First-principles data

r2SCANh gives LiFe(SO4)F (P-1) a calculated E_gap of 2.88 eV.

optB88-vdW predicts that Au3Zn (P-6m2) has a Debye temperature from elastic constants of 191.4 K.